Calculated properties

Task: estimate the r2SCAN+U result for MnPO$_{4}$ [C2/c].
Answer: net magnetic moment μ 0.67 Bohr magnetons per atom

Task: estimate the an optimally tuned hybrid with spin-orbit coupling result for CdCa$_{2}$O$_{3}$ [C2/m].
Answer: calculated band gap E$_{g}$ 4.70 eV

Task: estimate the PBEsol result for TlIn$_{2}$RbSe$_{4}$ [P$\bar{6}$m2] (-2% biaxial strain in the (10-10) plane) (remark: without LO-TO splitting).
Answer: top zone-centre optical mode 204 cm^-1

Q: What does r2SCAN+U give for CrAg$_{3}$F$_{7}$ [Cm]?
A: The rms displacement of Ag along the a axis at 298 K is 0.133 angstrom, the u$_{rms}$(Ag) along b at 298 K is 0.153 angstrom, the √⟨u_c²⟩ of Ag at 298 K is 0.153 angstrom, the rms displacement of Cr along the a axis at 298 K is 0.107 angstrom, the u$_{rms}$(Cr) along b at 298 K is 0.108 angstrom and the √⟨u_c²⟩ of Cr at 298 K is 0.108 angstrom.

Task: estimate the r2SCAN+SOC result for ThSe$_{2}$ [Pnma] (remark: The undoped crystal's own electrons and holes change the coefficient by 10 μV/K or more up to 10¹⁸ per cm³ at 900 K, and the second set's often at heavier doping and lower temperature too. Those values hang on the gap, and on giving electrons and holes the same relaxation time. r2SCAN usually makes a gap too narrow. HSE06 gives these bands a gap of 1.03 eV).
Answer: intrinsic electrical conductivity divided by the relaxation time at 600 K 0.0016 ×10¹⁸ per Ω m s and intrinsic electrical conductivity divided by the relaxation time at 900 K 0.042 ×10¹⁸ per Ω m s

Task: estimate the r2SCAN result for Zr2CuZn6 [P-3m1].
Answer: mean interband ε″ (800–2500 nm) 45

Q: What does PBEsol, at 300 K with vibrations, on the crystal relaxed again in that give for SnHf$_{2}$C MAX phase?
A: The volume per atom is 17.1 Å3/atom.

Task: estimate the r2SCAN+U result for Ni$_{2}$Ge$_{3}$O$_{8}$ [C2/m].
Answer: B/G 2.11, longitudinal acoustic velocity 6.90 km/s, transverse acoustic velocity 3.72 km/s, v$_{m}$ 4.15 km/s, characteristic Debye temperature Θ 570 K and amorphous limit of the lattice thermal conductivity 1.7 W/m·K

Task: estimate the a dielectric-dependent hybrid+SOC result for β-In0.25Ga1.75O3/β-Al0.25In0.25Ga1.5O3 on β-Al0.25Ga1.75O3(001) (remark: this method failed a lab check: barrier for holes).
Answer: hole barrier from β-In$_{0.25}$Ga$_{1.75}$O$_{3}$ into β-Al$_{0.25}$In$_{0.25}$Ga$_{1.5}$O$_{3}$ 0.0133 eV

Task: estimate the r2SCAN+D3(BJ)-ATM result for Zn$_{3}$Mg$_{2}$O$_{5}$ [Imm2].
Answer: mean high-frequency relative permittivity 3.611 and static refractive index n(0) averaged over directions 1.900

Q: What does HSE06 give for HgSbAs [C2/m]?
A: The calculated band gap in the presence of spin-orbit coupling is 0.00 eV.

Q: What does r2SCAN give for Al$_{12}$AuMg$_{16}$ [Cm]?
A: The unscreened plasma frequency is 3.99 eV, the root-mean-square Fermi velocity is 6.11 ×10⁵ m/s, the product of resistivity and mean free path is 20.5 ×10⁻¹⁶ Ω m², the lowest plasma frequency ω$_{p}$ is 3.96 eV, the largest intraband plasma frequency is 4.02 eV and the resistivity–mean free path product along the best axis is 20.3 ×10⁻¹⁶ Ω m².